Calculated properties

Crystal & Space group & Case & Theory & Result & observed \\
\hline
Ca$_4$AuBi & P2$_1$/m, no. 11 & - & r²SCAN & energy above the ground-state hull 89 meV atom⁻¹; cohesive energy 3.04 eV atom⁻¹; density of states at the Fermi level 0.34 per eV per atom; Sommerfeld constant without mass enhancement 4.86 mJ/(mol K²); mass density 5.08 g/cm^3; formation energy E$_f$ calculated with spin–orbit coupling (SOC) -0.701 eV atom⁻¹ & - \\
aluminium arsenate (AlAsO$_4$) & P3$_1$21, no. 152 & - & r2SCAN, harmonic, at constant volume & harmonic phonon specific heat C$_{ph}$ at 298 K using the r2SCAN functional 99.6 J/(mol K) & - \\
Ta$_2$Nb$_3$B$_6$ & Cmmm, no. 65 & - & r²SCAN & energy above the ground-state hull 5 meV atom⁻¹; cohesive energy 7.43 eV atom⁻¹; density of states at the Fermi level 0.26 per eV per atom; Sommerfeld constant without mass enhancement 6.6 mJ/(mol K²); mass density 9.92 g/cm^3; formation energy E$_f$ calculated with spin–orbit coupling (SOC) -0.849 eV atom⁻¹ & - \\
Tl3Pb4 & I4/mmm & - & r²SCAN & energy above the ground-state hull 6 meV atom⁻¹; cohesive energy 2.52 eV atom⁻¹; density of states at the Fermi level 0.44 per eV per atom; Sommerfeld constant without mass enhancement 7.28 mJ/(mol K²); mass density 11.06 g/cm^3; formation energy E$_f$ calculated with spin–orbit coupling (SOC) -0.022 eV atom⁻¹ & - \\
alpha-titanium silicocarbide (Ti3SiC2) & - & - & r²SCAN & energy above the ground-state hull 0.0 meV atom⁻¹; cohesive energy 6.59 eV atom⁻¹; density of states at the Fermi level 0.36 per eV per atom; Sommerfeld constant without mass enhancement 5.04 mJ/(mol K²); mass density 4.51 g/cm^3 & Sommerfeld coefficient = 5.208 mJ/(mol K²), density = 4.5 g/cm³ (polycrystal, 298 K) \\
Ba2Cu3O5 & Cmmm & - & r²SCAN & S$_{vib}$ at 50 K 21 J/(mol K); S$_{vib}$ at 100 K 75 J/(mol K); S$_{vib}$ at 200 K 179 J/(mol K); S$_{vib}$ at 298 K 259 J/(mol K); S$_{vib}$ at 600 K 419 J/(mol K); S$_{vib}$ at 1000 K 543 J/(mol K) & - \\
TaRu$_3$Ge$_2$ & P4/mmm, no. 123 & - & r²SCAN & energy above the ground-state hull 111 meV atom⁻¹; cohesive energy 6.05 eV atom⁻¹; density of states at the Fermi level 0.49 per eV per atom; Sommerfeld constant without mass enhancement 6.90 mJ/(mol K²); mass density 12.19 g/cm^3; formation energy E$_f$ calculated with spin–orbit coupling (SOC) -0.280 eV atom⁻¹ & - \\
half-Heusler MgPtSb & - & - & GGA-PBEsol & average linear CTE at 300 K 11.43 ppm/K; mean Gruneisen parameter ⟨γ⟩ (300 K) 1.825; C$_p$ at 300 K 73.14 J/(mol K); third-law entropy at 298.15 K 108.84 J/(mol K) & - \\
Y$_6$PdSb$_2$ & P$\bar{6}$2m, no. 189 & - & r2SCAN+rVV10 & energy above the ground-state hull 0.0 meV atom⁻¹; cohesive energy 4.88 eV atom⁻¹; density of states at the Fermi level 0.62 per eV per atom; Sommerfeld constant without mass enhancement 13.14 mJ/(mol K²); mass density 5.95 g/cm^3; formation energy E$_f$ calculated with spin–orbit coupling (SOC) -0.868 eV atom⁻¹ & - \\
MoB3 & R-3m & - & GGA-PBEsol & softest optical mode frequency at q = 0 (negative if unstable) 255.3 1/cm; average linear CTE at 300 K 3.834 ppm/K; mean Gruneisen parameter ⟨γ⟩ (300 K) 1.203; C$_p$ at 300 K 58.80 J/(mol K); third-law entropy at 298.15 K 41.36 J/(mol K) & - \\
TiMoN$_2$ & P$\bar{6}$, no. 174 & using the ZrMoN$_2$ cell parameters & PBEsol+DMFT & γ$_{el}$ 2.736 mJ/(mol K²) & - \\
Cu$_2$AuGaSe$_4$ & I$\bar{4}$2m, no. 121 & (100) in-plane biaxial strain of +2%, no out-of-plane cell relaxation & PBEsol+DMFT & γ$_{el}$ 16.360 mJ/(mol K²) & - \\